Simulation summary

compound & space group & functional & result \\
\hline
baddeleyite-type TiO2 & P21/c & DFT-PBE & cell volume V (Z = 4) 119.6 Å³; volume per atom 9.963 Å³ \\
Ra$_3$ScPo$_2$S$_3$ & #129 & r²SCAN+rVV10 & cell volume V 633.1 Å³; number of atoms in the cell 18 \\
zinc blende SiGe & - & DFT-PBEsol & cell volume V 170.1 Å³; number of formula units Z 4 \\
CaNi$_2$Zn$_2$ & #139 & DFT-r2SCAN & cell volume V 324.4 Å³; number of atoms in the cell 20 \\
ZnAl2B6 & P63/mmc & DFT-r2SCAN & cell volume V 155.4 Å³; number of formula units Z 2 \\
W$_2$CoRh & #1 & DFT-r2SCAN & cell volume V 55.25 Å³; number of formula units Z 1 \\
LaYO$_3$ & #148 & DFT-r2SCAN & cell volume V (hexagonal axes) 481.4 Å³; number of atoms in the cell 30 \\
In$_3$NTe$_3$ & #189 & PET-OMat-S (machine-learned potential) & cell volume V (Z = 1) 191.7 Å³; volume per atom 27.39 Å³ \\